{"compound": "BiHfZr", "space_group": "Pnma", "method": "DFT-r2SCAN", "unscreened plasma energy of free electrons [eV]": 2.78, "least unscreened plasma energy over polarisations [eV]": 2.34, "lowest plasmon [eV]": 17.07, "sunlight absorbed by an opaque piece [%]": 47, "daylight through a 10 nm film [%]": 24, "width of hyperbolic range [eV]": 0.00}
{"compound": "GePtSe (021) surface", "space_group": "Pca21", "system": "top layer Se, then Pt, Se, a half-occupied layer of Ge, Pt and Se and, on the other side, top layer Se, then Pt, a half-occupied layer of Ge, Se, Pt, 2 Ge and Se", "method": "DFT-r2SCAN", "mean surface energy [J/m²]": 1.02, "mean tensile surface stress averaged over directions [N/m]": 0.7}
{"compound": "SnP3O9", "space_group": "P312", "method": "DFT-HSE06", "computed least direct gap [eV]": 4.65, "computed band gap with spin-orbit coupling [eV]": 4.65, "computed least direct gap with spin-orbit coupling [eV]": 4.65}
{"compound": "FeLa3O6", "space_group": "Cmc21", "method": "r2SCAN+U", "gap slope with pressure [meV/GPa]": -5.9, "computed gap slope with log volume [eV]": 0.73, "computed least direct gap slope with log volume [eV]": 1.69, "log moment slope with log volume": 0.02, "hydrostatic bulk modulus [GPa]": 122}
{"compound": "GeP", "space_group": "R-3m", "system": "at 600 K", "method": "r2SCAN+rVV10", "frequency below which heat is carried (50%) [cm-1]": 77, "frequency below which heat is carried (90%) [cm-1]": 143}
{"compound": "Ir5Mn", "space_group": "Cm", "method": "DFT-r2SCAN", "remark": "metallic, and in good metals electrons carry most of the heat", "bulk over shear modulus": 2.12, "longitudinal sound speed [km/s]": 5.00, "transverse sound speed [km/s]": 2.69, "mean sound speed [km/s]": 3.01, "Debye temperature [K]": 371, "minimum lattice thermal conductivity [W/(m K)]": 0.99}
{"compound": "Ga4MnSe8Zn", "space_group": "C2", "method": "r2SCAN+rVV10", "rms displacement along one axis at 0 K (Zn) [Å]": 0.049, "rms displacement along one axis at 0 K (Mn) [Å]": 0.050, "rms displacement along one axis at 0 K (Ga) [Å]": 0.044, "rms displacement along one axis at 0 K (Se) [Å]": 0.044}
{"compound": "AgNiSn6", "space_group": "R-3", "method": "DFT-r2SCAN", "nearest neighbours (Ni–Sn) [Å]": 2.53, "nearest neighbours (Ag–Sn) [Å]": 2.87}
{"compound": "Ba2LaMoO6", "space_group": "C2/m", "method": "r2SCAN+U shifted to the HSE06 gap", "computed onset above band gap [eV]": 1.71, "onset of direct absorption at 10 per μm [eV]": 3.16, "direct absorption at 589 nm [per μm]": 0.21, "efficiency of an ideal solar cell 0.5 μm thick by direct absorption [%]": 5.6}
{"compound": "amorphous Se-Ge-Sb (32 at.% Ge and 27 at.% Sb, balance Se)", "method": "r2SCAN+rVV10", "remark": "a learned potential made the glass", "harmonic heat capacity (100 K) [J/(g K)]": 0.205, "harmonic heat capacity (150 K) [J/(g K)]": 0.240, "harmonic heat capacity (200 K) [J/(g K)]": 0.257, "harmonic heat capacity (250 K) [J/(g K)]": 0.265, "harmonic heat capacity (300 K) [J/(g K)]": 0.270, "harmonic heat capacity (400 K) [J/(g K)]": 0.275}
{"compound": "AuGe4Pd3Y2", "space_group": "P-4m2", "method": "DFT-r2SCAN", "electrons per atom (filled shells, Y 4d)": 2.0, "band centre from the Fermi level (filled shells, Y 4d) [eV]": -2.47, "electrons per atom (filled shells, Pd 4d)": 9.2, "band centre from the Fermi level (filled shells, Pd 4d) [eV]": -3.86, "electrons per atom (filled shells, Au 5d)": 9.6, "band centre from the Fermi level (filled shells, Au 5d) [eV]": -5.38}
{"compound": "amorphous niobium lanthanum oxide (La/(Nb+La) = 0.33)", "method": "r2SCAN+rVV10", "remark": "a learned potential made the glass; this method failed its lab check; its conductivities tend to be low", "Allen-Feldman thermal conductivity (100 K) [W/(m K)]": 0.382, "Allen-Feldman thermal conductivity (150 K) [W/(m K)]": 0.511, "Allen-Feldman thermal conductivity (200 K) [W/(m K)]": 0.601, "Allen-Feldman thermal conductivity (250 K) [W/(m K)]": 0.667, "Allen-Feldman thermal conductivity (400 K) [W/(m K)]": 0.774, "Allen-Feldman thermal conductivity (500 K) [W/(m K)]": 0.809}
{"compound": "AuLiS2Sr", "space_group": "P2/c", "method": "DFT-r2SCAN", "electron mass (at 17° from [101]) [m_e]": 0.33, "electron mass (along b) [m_e]": 0.39, "electron mass (at 13° from [10−1]) [m_e]": 1.6}
{"compound": "Sr2HoMoO6", "space_group": "P21/c", "method": "r2SCAN+U", "field gradient Vzz (Sr) [×10²¹ V/m²]": -4.92, "field gradient's asymmetry (Sr)": 0.46, "quadrupole coupling size (Sr) [MHz]": 36.3, "highest NQR line (Sr) [MHz]": 5.94, "field gradient Vzz (Mo) [×10²¹ V/m²]": 9.85, "field gradient's asymmetry (Mo)": 0.27}
{"compound": "tetragonal WSi2 (001) grown on cubic LaAlO3 (110)", "method": "r2SCAN+rVV10", "shortest distance across [Å]": 1.69, "interface dipole [eV]": 1.41}
{"compound": "Au4Ge3Sr2Zn", "space_group": "P-4m2", "method": "DFT-r2SCAN", "field gradient Vzz (Sr) [×10²¹ V/m²]": 1.13, "field gradient's asymmetry (Sr)": 0.33, "quadrupole coupling size (Sr) [MHz]": 8.30, "highest NQR line (Sr) [MHz]": 1.37, "field gradient Vzz (Zn) [×10²¹ V/m²]": 0.96, "field gradient's asymmetry (Zn)": 0.00}
{"compound": "Y5TeSe4", "space_group": "C2/m", "method": "r2SCAN+rVV10", "elastic constant (C11) [GPa]": 109, "elastic constant (C12) [GPa]": 82.3, "elastic constant (C13) [GPa]": 54.4, "elastic constant (C22) [GPa]": 125, "elastic constant (C23) [GPa]": 35.9, "elastic constant (C33) [GPa]": 155}
{"compound": "C6H6ClO2PSn", "space_group": "P-1", "method": "r2SCAN+rVV10", "quadrupole coupling size (Cl) [MHz]": 18.9, "highest NQR line (Cl) [MHz]": 9.50}
{"compound": "Zr4O5N2", "space_group": "P1", "method": "DFT-r2SCAN", "bulk over shear modulus": 1.98, "longitudinal sound speed [km/s]": 7.94, "transverse sound speed [km/s]": 4.36, "mean sound speed [km/s]": 4.86, "Debye temperature [K]": 633, "minimum lattice thermal conductivity [W/(m K)]": 1.8}
{"compound": "TaRu5Si4", "space_group": "P4/mmm", "method": "DFT-r2SCAN", "remark": "doubtful", "lowest optical phonon at the zone centre (negative if imaginary) [cm⁻¹]": 22.08}
{"compound": "Yb2Pb", "space_group": "P63/mmc", "method": "DFT-r2SCAN", "states at the Fermi level per eV per atom of its element (Yb 5d)": 0.097, "states at the Fermi level per eV per atom of its element (Yb 4f)": 0.72, "states at the Fermi level per eV per atom of its element (Pb 6s)": 0.002, "states at the Fermi level per eV per atom of its element (Pb 6p)": 0.085}
{"compound": "AsBa2BiEu2O", "space_group": "I4mm", "method": "r2SCAN+rVV10", "computed band gap [eV]": 0.00}
{"compound": "AlBa2GaPd2", "space_group": "Ibam", "method": "r2SCAN+rVV10", "quadrupole coupling size (Pd) [MHz]": 18.6, "highest NQR line (Pd) [MHz]": 5.57, "field gradient Vzz (Ga) [×10²¹ V/m²]": -4.07, "field gradient's asymmetry (Ga)": 0.55, "quadrupole coupling size (Ga) [MHz]": 16.8, "highest NQR line (Ga) [MHz]": 8.84}
{"compound": "GaIn5", "space_group": "Cmmm", "method": "DFT-r2SCAN", "reflectance (450 nm) [%]": 90, "reflectance (550 nm) [%]": 89, "reflectance (633 nm) [%]": 89, "reflectance (650 nm) [%]": 88}
{"compound": "Mg4S3Se2Zn", "space_group": "R3m", "system": "(0001) in-plane biaxial strain of +0.5%", "method": "optPBE-vdW", "computed band gap [eV]": 2.11}
{"compound": "Mn5O8", "space_group": "C2/m", "method": "r2SCAN+U", "hole mass (at 18° from the normal to the bc plane) [m_e]": 1.9, "hole mass (along b) [m_e]": 2.0, "hole mass (at 18° from c) [m_e]": 4.3}
{"compound": "AgHf4Zn", "space_group": "P4/mmm", "method": "DFT-r2SCAN", "density [g/cm³]": 12.28, "energy above competing phases [meV/atom]": -1, "cohesive energy [eV/atom]": 5.12, "states at Fermi level [per eV per atom]": 0.51}
{"compound": "CaSb2Te4", "space_group": "R-3m", "method": "r2SCAN+rVV10", "band centre from the valence band top (filled shells, Te 5p) [eV]": -2.54}
{"compound": "polar orthorhombic hafnium oxide", "space_group": "Pca21", "system": "substitutional Mg impurity at the Hf site next to a substitutional Si impurity at the Hf site", "method": "DFT-HSE06", "remark": "the host may rearrange around Mg_Hf–Si_Hf(0)", "net spin moment (charge 0) [μB]": 0}
{"compound": "PtCrSbO6", "space_group": "P42nm", "method": "r2SCAN+U", "shear modulus [GPa]": 102, "Young's modulus [GPa]": 267}
{"compound": "Gd2SiO4Te", "space_group": "Pbcm", "system": "at 600 K", "method": "DFT-r2SCAN", "lattice thermal conductivity within one 100 nm grain (a) [W/(m K)]": 1.2, "lattice thermal conductivity within one 100 nm grain (b) [W/(m K)]": 1.6, "lattice thermal conductivity within one 100 nm grain (c) [W/(m K)]": 1.0}
{"compound": "Co2NiPd6", "space_group": "Fmmm", "method": "DFT-r2SCAN", "magnetic moment [μB/atom]": 0.77}